Computed values

crystal, space group, case, functional, remark, result
ordered Hg0.2Cd0.8Te, R3m, free holes, HSE06+SOC, -, 900 K Seebeck coefficient when doped to 1e+18 carriers per cubic centimeter 469 μV/K; 900 K Seebeck coefficient when doped to 1e+19 carriers per cubic centimeter 368 μV/K; 900 K Seebeck coefficient when doped to 1e+20 carriers per cubic centimeter 186 μV/K; 900 K Seebeck coefficient when doped to 1e+21 carriers per cubic centimeter 76 μV/K
Sr5Mg3Ge4, P-43m, -, GGA-PBEsol, -, polycrystalline transverse sound velocity 1.948 km s⁻¹; Debye temperature Θ_D from the average sound velocity 208.5 K
LiNi5Sn3, P3m1, (0001) surface, RPBE, -, DFT-RPBE adsorption energy E_ads of O 0.89 eV; RPBE E_ad(CO) -1.16 eV; DFT-RPBE adsorption energy of atomic oxygen minus that of CO 2.05 eV
Ga2SbAs, I-42d, electrons, r2SCAN+SOC, "The undoped crystal's own electrons and holes change the coefficient by 10 μV/K or more up to 10¹⁸ per cm³ at 900 K, and the second set's often at heavier doping and lower temperature too. Those values hang on the gap, and on giving electrons and holes the same relaxation time. r2SCAN usually makes a gap too narrow. HSE06 gives these bands a gap of 0.97 eV", 600 K Seebeck coefficient when doped to 1e+18 carriers per cubic centimeter -278 μV/K; 600 K Seebeck coefficient when doped to 1e+19 carriers per cubic centimeter -206 μV/K; 600 K Seebeck coefficient when doped to 1e+20 carriers per cubic centimeter -140 μV/K
Er3NiGaS7, P6_3, at 600 K, r2SCAN meta-GGA, -, κ_L 0.93 W/m·K; phonon thermal conductivity of the isotopically pure crystal 0.94 W/m·K; lattice thermal conductivity κ_L for 100 nm grains 0.79 W/m·K; thermal diffusivity due to phonons 0.45 mm²/s; isochoric heat capacity Cv 2.04 MJ/(m³ K); specific-heat-weighted anharmonic phonon linewidth in percent of frequency 4.7
C14H12O5S, P-1, -, r2SCAN+rVV10, -, second-order elastic constant C24 -0.8 GPa; second-order elastic constant C25 2.3 GPa; second-order elastic constant C26 -1.0 GPa; second-order elastic constant C34 -1.8 GPa; second-order elastic constant C35 -1.8 GPa; second-order elastic constant C36 0.3 GPa
TaVN, P3m1, "(11-20) surface, 6.0 Å film", HSE06 hybrid DFT, -, computed band gap 0.00 eV
RbSbB2O6, Pmn21, -, r2SCAN meta-GGA, -, n_a 1.683; refractive index n_b (E ∥ b) 1.627; refractive index for polarisation parallel to the c-axis 1.693